Calculated properties

Compound; Symmetry; Theory; Result
AuCN; P6mm, #183; HSE06+D3; conventional cell volume (Z = 1) 55.34 Å³
Tm2Cd6Zn; C2/m, #12; r²SCAN; conventional cell volume (18 atoms) 385.2 Å³